Calculated properties

| crystal | symmetry | method | remark | result |
|---|---|---|---|---|
| Y2Rh3PtSi4 | #99 | r2SCAN | - | net magnetic moment 0.00 μB/formula unit |
| Rh2SbTe6 | P21 | r²SCAN+rVV10 | - | total magnetic moment per formula unit 0.00 μB |
| Sr2Mg2In | #71 | PBEsol | - | magnetic moment 0.00 μB/formula unit |
| Ba3Am2O5Te | Pmmm | r2SCAN | - | net moment 0.00 μB/formula unit |
| La2FeTiO6 | #225 | r2SCAN | another spin order may be lower | net moment 4.0 μB/formula unit |
| Hf3Zr3Os4Hg3 | #160 | r2SCAN | - | magnetic moment per formula unit 0.00 μB |
| SrCuF4 | #140 | r2SCAN | other calculations of this phase find no net moment | total magnetic moment per formula unit 1.00 μB |
| Nb3Pd | Cmmm | r2SCAN | - | net moment per formula unit 0.00 μB |
| CaCr2O4 | Pnma | PBE+U | - | magnetic moment 0.00 μB per formula unit |
| Sr4VMo2O12 | #2 | PBE+U | another spin order may be lower | magnetic moment 1.01 μB per formula unit |
| Ba2Pd2Pb | #15 | r2SCAN | - | magnetic moment per formula unit 0.00 μB |
| CsVF6 | Cmc21 | r²SCAN+rVV10 | - | magnetic moment 0.00 μB/formula unit |
| LaDyNi4Ga2 | #187 | PBEsol | another spin order may be lower | total spin moment 4.77 μB/formula unit |
| Mn2Ga5 | P4/mbm | LDA | - | net magnetic moment 3.91 μB per formula unit |
| CoBe2Zn2 | #139 | r2SCAN | the magnetic order is undecided | magnetic moment 0.00 μB per formula unit |
| BaGdCo2O5 | #123 | r2SCAN | - | total magnetic moment 0.00 μB/formula unit |